First-principles data

NaZr₂CS₂(0001) (P-3m1); DFT-r2SCAN; ΔE_ads of undissociated H₂ at the r²SCAN level: -0.10 eV